First-principles data

NbTa2SiC4 (P3m1, #156) was studied in OFR2, where its unit cell volume (Z = 1) equals 105.2 Å³.

Within DFT (PBEsol), Pd4SO3 (I-42m) is found to have a unit cell volume (16 atoms) of 218.1 Å³ and a volume per atom of 13.63 Å³.

LuBr2 (P63/mmc) was studied in DFT (PBE), where its unit cell volume (Z = 2) equals 194.0 Å³.

Within hybrid DFT (HSE06), MgLaCaSbO6 (Pc, #7) is found to have a unit cell volume of 245.8 Å³ and a number of atoms in the cell of 20.